Simulation summary

At the PBE level, Ge2 Pd2 Sr1 (I4/mmm) shows a volume of the conventional unit cell of 204.8 Å³ and a number of formula units Z of 2. At the GFN1-xTB (tight binding) level, cubic BN shows a conventional cell volume (8 atoms) of 47.12 Å³ and a volume per atom of 5.890 Å³. At the MS2 level, Mg (Im-3m) shows a cell volume (2 atoms) of 45.14 Å³. According to HSE06, Na1 O3 Ta1 (Cmcm) has a unit-cell volume (Z = 4) of 238.0 Å³. According to SCAN, B1 In5 N6 (P31m) has a cell volume of 160.9 Å³ and a number of atoms in the cell of 12. According to HSE06, BePd2 (I4/mmm) has a unit cell volume of 74.14 Å³ and a number of atoms in the cell of 6. At the PET-MAD-S 1.6 (machine-learned potential) level, AgAlSSe (I212121) shows a unit-cell volume of 365.1 Å³ and a number of formula units Z of 4. At the r2SCAN+D3(BJ) level, Kr (P63/mmc) shows a unit cell volume (2 atoms) of 92.64 Å³.